Formula  Symmetry  Case  Method  Lowest optical phonon at the zone centre (negative if imaginary) [cm⁻¹]
Ta2CoAl3  R-3m  ε_[11-20] = -0.5%, uniaxial  HSE06  108.4
bismuth sulfide  P21/m  constrained to the Bi2Se3 lattice  PBEsol  37.29
CsKPdGe2  P-6m2  -1% equibiaxial strain in (10-10)  PBEsol  -31.21
In2Ga3P3As2  R3m  +0.5% equibiaxial strain in (11-20)  MACE-MPA-0+D3(BJ) (machine-learned potential)  38.29